Task: estimate the r2SCAN + SOC result for electrons in GaSe₂ in P1̄, No. 2 (remark: The undoped crystal's own electrons and holes change the coefficient by 10 μV/K or more up to 10¹⁸ per cm³ at 900 K, and the second set's often at heavier doping and lower temperature too. Those values hang on the gap, and on giving electrons and holes the same relaxation time. r2SCAN usually makes a gap too narrow. HSE06 gives these bands a gap of 1.34 eV).
Answer: Seebeck coefficient at 600 K (doping 1e+18 per cm³) -484 μV/K, Seebeck coefficient at 600 K (doping 1e+19 per cm³) -294 μV/K, Seebeck coefficient at 600 K (doping 1e+20 per cm³) -140 μV/K and Seebeck coefficient at 600 K (doping 1e+21 per cm³) -58 μV/K

Task: estimate the HSE06 + SOC result for holes in cubic antiperovskite Ca₃AsN.
Answer: Seebeck coefficient at 600 K (doping 1e+18 per cm³) 508 μV/K, Seebeck coefficient at 600 K (doping 1e+19 per cm³) 314 μV/K, Seebeck coefficient at 600 K (doping 1e+20 per cm³) 150 μV/K and Seebeck coefficient at 600 K (doping 1e+21 per cm³) 56 μV/K

Task: estimate the HSE06 + SOC result for holes in TlAs₂O₆ in P3̄1m, No. 162.
Answer: Seebeck coefficient at 600 K (doping 1e+18 per cm³) 755 μV/K, Seebeck coefficient at 600 K (doping 1e+19 per cm³) 557 μV/K, Seebeck coefficient at 600 K (doping 1e+20 per cm³) 359 μV/K and Seebeck coefficient at 600 K (doping 1e+21 per cm³) 164 μV/K

Q: What does r2SCAN + SOC give for electrons in As₂P in C2/m, No. 12 (remark: The undoped crystal's own electrons and holes change the coefficient by 10 μV/K or more up to 10¹⁸ per cm³ at 900 K, and the second set's often at heavier doping and lower temperature too. Those values hang on the gap, and on giving electrons and holes the same relaxation time. r2SCAN usually makes a gap too narrow. HSE06 gives these bands a gap of 1.47 eV)?
A: The Seebeck coefficient at 600 K (doping 1e+18 per cm³) is -611 μV/K, the Seebeck coefficient at 600 K (doping 1e+19 per cm³) is -414 μV/K, the Seebeck coefficient at 600 K (doping 1e+20 per cm³) is -226 μV/K and the Seebeck coefficient at 600 K (doping 1e+21 per cm³) is -81 μV/K.

Q: What does HSE06 + SOC give for electrons in Zn2Ge2AsP3 in C2?
A: The Seebeck coefficient at 600 K (doping 1e+18 per cm³) is -636 μV/K, the Seebeck coefficient at 600 K (doping 1e+19 per cm³) is -438 μV/K, the Seebeck coefficient at 600 K (doping 1e+20 per cm³) is -250 μV/K and the Seebeck coefficient at 600 K (doping 1e+21 per cm³) is -105 μV/K.

Task: estimate the r2SCAN + SOC result for electrons in SD-Li₂PO₂N.
Answer: Seebeck coefficient at 600 K (doping 1e+18 per cm³) -516 μV/K, Seebeck coefficient at 600 K (doping 1e+19 per cm³) -320 μV/K and Seebeck coefficient at 600 K (doping 1e+20 per cm³) -141 μV/K

Q: What does HSE06 + SOC give for holes in WK₂O₄ in C2/m, No. 12?
A: The Seebeck coefficient at 600 K (doping 1e+18 per cm³) is 734 μV/K, the Seebeck coefficient at 600 K (doping 1e+19 per cm³) is 536 μV/K, the Seebeck coefficient at 600 K (doping 1e+20 per cm³) is 339 μV/K and the Seebeck coefficient at 600 K (doping 1e+21 per cm³) is 154 μV/K.

Q: What does r2SCAN + SOC give for holes in UNa₂TeO₇ in Ama2, No. 40 (remark: The holes are so heavy that they may hop rather than move in bands, which the calculation assumes)?
A: The Seebeck coefficient at 600 K (doping 1e+18 per cm³) is 795 μV/K, the Seebeck coefficient at 600 K (doping 1e+19 per cm³) is 597 μV/K, the Seebeck coefficient at 600 K (doping 1e+20 per cm³) is 398 μV/K and the Seebeck coefficient at 600 K (doping 1e+21 per cm³) is 196 μV/K.

Q: What does HSE06 + SOC give for holes in BaHBr in P4/nmm?
A: The Seebeck coefficient at 600 K (doping 1e+18 per cm³) is 616 μV/K, the Seebeck coefficient at 600 K (doping 1e+19 per cm³) is 418 μV/K, the Seebeck coefficient at 600 K (doping 1e+20 per cm³) is 229 μV/K and the Seebeck coefficient at 600 K (doping 1e+21 per cm³) is 93 μV/K.

Task: estimate the HSE06 + SOC result for holes in SnAgF₅ in C2/c, No. 15 (remark: The holes are so heavy that they may hop rather than move in bands, which the calculation assumes).
Answer: Seebeck coefficient at 600 K (doping 1e+18 per cm³) 841 μV/K, Seebeck coefficient at 600 K (doping 1e+19 per cm³) 643 μV/K, Seebeck coefficient at 600 K (doping 1e+20 per cm³) 445 μV/K and Seebeck coefficient at 600 K (doping 1e+21 per cm³) 246 μV/K

Q: What does HSE06 + SOC give for holes in Zr₂YLaO₇ in Imma, No. 74?
A: The Seebeck coefficient at 600 K (doping 1e+18 per cm³) is 789 μV/K, the Seebeck coefficient at 600 K (doping 1e+19 per cm³) is 591 μV/K, the Seebeck coefficient at 600 K (doping 1e+20 per cm³) is 393 μV/K and the Seebeck coefficient at 600 K (doping 1e+21 per cm³) is 196 μV/K.

Task: estimate the HSE06 + SOC result for electrons in scheelite-type MoCaO₄ in I4₁/a, No. 88.
Answer: Seebeck coefficient at 600 K (doping 1e+18 per cm³) -713 μV/K, Seebeck coefficient at 600 K (doping 1e+19 per cm³) -515 μV/K, Seebeck coefficient at 600 K (doping 1e+20 per cm³) -319 μV/K and Seebeck coefficient at 600 K (doping 1e+21 per cm³) -138 μV/K

Q: What does r2SCAN + SOC give for electrons in Zn₂SiTe₄ in I4̄2m, No. 121?
A: The Seebeck coefficient at 600 K (doping 1e+18 per cm³) is -528 μV/K, the Seebeck coefficient at 600 K (doping 1e+19 per cm³) is -333 μV/K, the Seebeck coefficient at 600 K (doping 1e+20 per cm³) is -162 μV/K and the Seebeck coefficient at 600 K (doping 1e+21 per cm³) is -80 μV/K.

Task: estimate the r2SCAN + SOC result for electrons in Al8SbAs7 in F-43m.
Answer: Seebeck coefficient at 600 K (doping 1e+18 per cm³) -428 μV/K, Seebeck coefficient at 600 K (doping 1e+19 per cm³) -239 μV/K and Seebeck coefficient at 600 K (doping 1e+20 per cm³) -110 μV/K

Q: What does HSE06 + SOC give for holes in Pd₃P₂Se₆S₂ in P3̄m1, No. 164?
A: The Seebeck coefficient at 600 K (doping 1e+18 per cm³) is 744 μV/K, the Seebeck coefficient at 600 K (doping 1e+19 per cm³) is 546 μV/K, the Seebeck coefficient at 600 K (doping 1e+20 per cm³) is 348 μV/K and the Seebeck coefficient at 600 K (doping 1e+21 per cm³) is 152 μV/K.

Q: What does r2SCAN + SOC give for holes in ZrBa₅N₄F₂ in Amm2, No. 38 (remark: The undoped crystal's own electrons and holes change the coefficient by 10 μV/K or more up to 10¹⁸ per cm³ at 900 K, and the second set's often at heavier doping and lower temperature too. Those values hang on the gap, and on giving electrons and holes the same relaxation time. r2SCAN usually makes a gap too narrow. HSE06 gives these bands a gap of 1.81 eV)?
A: The Seebeck coefficient at 600 K (doping 1e+18 per cm³) is 690 μV/K, the Seebeck coefficient at 600 K (doping 1e+19 per cm³) is 491 μV/K, the Seebeck coefficient at 600 K (doping 1e+20 per cm³) is 297 μV/K and the Seebeck coefficient at 600 K (doping 1e+21 per cm³) is 127 μV/K.

Q: What does HSE06 + SOC give for electrons in rock-salt SrS in Fm3̄m, No. 225?
A: The Seebeck coefficient at 600 K (doping 1e+18 per cm³) is -583 μV/K, the Seebeck coefficient at 600 K (doping 1e+19 per cm³) is -386 μV/K, the Seebeck coefficient at 600 K (doping 1e+20 per cm³) is -197 μV/K and the Seebeck coefficient at 600 K (doping 1e+21 per cm³) is -60 μV/K.

Q: What does HSE06 + SOC give for electrons in Zn₂HgMgSe₄ in I4̄2m, No. 121?
A: The Seebeck coefficient at 600 K (doping 1e+18 per cm³) is -338 μV/K, the Seebeck coefficient at 600 K (doping 1e+19 per cm³) is -157 μV/K and the Seebeck coefficient at 600 K (doping 1e+20 per cm³) is -48 μV/K.

Task: estimate the r2SCAN + SOC result for electrons in In₂AgSbTe₂ in Cmc2₁, No. 36 (remark: The undoped crystal's own electrons and holes change the coefficient by 10 μV/K or more up to 10¹⁸ per cm³ at 600 K and up to 10¹⁹ at 900 K, and the second set's often at heavier doping and lower temperature too. Those values hang on the gap, and on giving electrons and holes the same relaxation time. r2SCAN usually makes a gap too narrow. HSE06 gives these bands a gap of 0.35 eV).
Answer: Seebeck coefficient at 600 K (doping 1e+18 per cm³) -137 μV/K, Seebeck coefficient at 600 K (doping 1e+19 per cm³) -124 μV/K and Seebeck coefficient at 600 K (doping 1e+20 per cm³) -128 μV/K

Q: What does r2SCAN + SOC give for holes in Sn₈Ba₃Li₄ in C2/m, No. 12 (remark: The undoped crystal's own electrons and holes change the coefficient by 10 μV/K or more up to 10²⁰ per cm³ at 300 K, up to 10²¹ at 600 K and up to 10²¹ at 900 K, and the second set's often at heavier doping and lower temperature too. Those values, of which some even have their sign reversed, hang on the overlap, and on giving electrons and holes the same relaxation time. r2SCAN can close a real gap. HSE06 gives these bands no gap)?
A: The Seebeck coefficient at 600 K (doping 1e+18 per cm³) is -45 μV/K, the Seebeck coefficient at 600 K (doping 1e+19 per cm³) is -45 μV/K, the Seebeck coefficient at 600 K (doping 1e+20 per cm³) is -42 μV/K and the Seebeck coefficient at 600 K (doping 1e+21 per cm³) is 38 μV/K.

Task: estimate the HSE06 + SOC result for electrons in Ca2MgSbN in P4/mmm.
Answer: Seebeck coefficient at 600 K (doping 1e+18 per cm³) 11 μV/K, Seebeck coefficient at 600 K (doping 1e+19 per cm³) -76 μV/K and Seebeck coefficient at 600 K (doping 1e+20 per cm³) -59 μV/K

Task: estimate the r2SCAN + SOC result for holes in chalcopyrite AlAgSe₂ in I4̄2d, No. 122.
Answer: Seebeck coefficient at 600 K (doping 1e+18 per cm³) 735 μV/K, Seebeck coefficient at 600 K (doping 1e+19 per cm³) 537 μV/K, Seebeck coefficient at 600 K (doping 1e+20 per cm³) 344 μV/K and Seebeck coefficient at 600 K (doping 1e+21 per cm³) 168 μV/K

Task: estimate the HSE06 + SOC result for holes in 6R-PbI₂ in R3̄m, No. 166.
Answer: Seebeck coefficient at 600 K (doping 1e+18 per cm³) 615 μV/K, Seebeck coefficient at 600 K (doping 1e+19 per cm³) 420 μV/K, Seebeck coefficient at 600 K (doping 1e+20 per cm³) 254 μV/K and Seebeck coefficient at 600 K (doping 1e+21 per cm³) 156 μV/K

Task: estimate the r2SCAN + SOC result for electrons in MgCa₂Sb₂ in Cmc2₁, No. 36 (remark: The undoped crystal's own electrons and holes change the coefficient by 10 μV/K or more up to 10¹⁸ per cm³ at 900 K, and the second set's often at heavier doping and lower temperature too. Those values hang on the gap, and on giving electrons and holes the same relaxation time. r2SCAN usually makes a gap too narrow. HSE06 gives these bands a gap of 0.85 eV).
Answer: Seebeck coefficient at 600 K (doping 1e+18 per cm³) -481 μV/K, Seebeck coefficient at 600 K (doping 1e+19 per cm³) -287 μV/K and Seebeck coefficient at 600 K (doping 1e+20 per cm³) -116 μV/K